Simulation summary

r2SCAN meta-GGA predicts that AgBI4 in I-4 has a bulk modulus K of 11 GPa. HSE06 hybrid DFT gives ZrC$_{5}$H$_{5}$Br$_{3}$ (cyclopentadienylzirconium tribromide) in P$\bar{1}$ a calculated E$_{g}$^dir of 3.44 eV and a calculated E$_{g}$ (with SOC) of 3.34 eV. r2SCAN meta-GGA gives Ru-99 Mossbauer data on La$_{4}$RuIn$_{12}$ intermetallic in Im$\bar{3}$m a chemical isomer shift of Ru relative to ruthenium metal of -0.67 mm/s and a Mössbauer quadrupole coupling of ruthenium of 0.00 mm/s. r2SCAN meta-GGA gives Cu$_{8}$Al$_{2}$Si (copper aluminum silicide) in C2/m a g(E$_{F}$) of 0.25 per eV per atom. r2SCAN with HSE06 band edges gives O vacancy in AgCuO2 in C2/m (in equilibrium with the phases into which the crystal would decompose) a formation energy at the VBM for charge state 0 of 1.40 eV and a formation energy at the VBM for charge state -1 of 2.21 eV. r2SCAN meta-GGA predicts that SrGeP2 in I-42d has a G of 11.9 GPa, an elastic modulus (E) of 33.1 GPa, a Poisson's ratio σ of 0.40, a ρ$_{calc}$ of 3.79 g cm⁻³, a bulk modulus −V(∂P/∂V) of 45.9 GPa and a universal anisotropy index A^U of 33. DFT (PBEsol) gives MoTaAsP in Imm2 a softest optical mode frequency at q = 0 (negative if unstable) of 133.2 1/cm, an electron-phonon mass enhancement parameter λ of 0.295 and a mean free path l$_{e}$ of conduction electrons at 300 K of 8.751 nm. PET-OMAD-S (machine-learned potential) gives Y$_{3}$SnSb$_{4}$ (yttrium tin antimonide) in Pm$\bar{3}$m (remark: doubtful: the cell and its end members may not have kept one structure) a ΔH$_{mix}$ relative to SnSb (Fm$\bar{3}$m) and YSb (Fm$\bar{3}$m) of 81.49 meV atom⁻¹. GW (G0W0@r2SCAN) predicts that AgC$_{3}$O$_{2}$N$_{4}$H$_{3}$ in P$\bar{1}$ has a calculated band-gap energy of 5.65 eV. r2SCAN meta-GGA predicts that La2MoO6 in P21/c has a bulk modulus K of 77 GPa. r2SCAN + SOC gives CsMnO$_{4}$ (cesium permanganate) in Pnma a valence-band spin splitting Δ$_{v}$ of 0.00 meV, a valence-band spin-splitting coefficient α of 0.00 eV Å, a conduction band spin-splitting energy of 0.00 meV and a conduction band spin splitting parameter α$_{c}$ of 0.00 eV Å. r2SCAN meta-GGA gives SrLa$_{2}$MgCo intermetallic in P4/mmm a magnitude of the La quadrupole coupling constant of 17.1 MHz, a highest La NQR frequency of 3.65 MHz, an EFG V$_{zz}$ (Mg) of -2.92 ×10²¹ V/m², a η of the EFG at Mg of 0.00, a magnitude of the Mg quadrupole coupling constant of 14.1 MHz and a highest Mg NQR frequency of 4.22 MHz.